crystal, space group, case, functional, remark, result
Cd₅ZnO₆, C2/m, "(1 3 1) facet, Cd₅ZnO₆ termination above Cd₅ZnO₆, from the bulk band edges", HSE06, -, surface ionization energy 5.46 eV
"hexagonal technetium(0001)/orthorhombic K₂PtS₂(001) interface, lattice match 2", -, -, r²SCAN+rVV10, this method failed a lab check: work of separation, work of separation W_sep 0.557 J m-2
LaNiAu₂, Cmcm, "(0 0 1) facet, d_slab = 15.0 Å", vdW-DF3-opt2, -, density of electronic states g(E) within roughly 0.2 eV on either side of the Fermi level 0.486 states/eV per atom
Sn₂GeSi₂, Imm2, "In_{Si} defect (site 4 of 4), x_In = 12.5%", r2SCAN, -, "lattice constant a 4.223 angstrom; b lattice parameter 4.200 angstrom; unit cell dimension c 30.37 angstrom; doped-site bond distance d_avg, averaged over the 4 nearest neighbours 2.682 angstrom; relative change in mean atomic volume 2.824 %"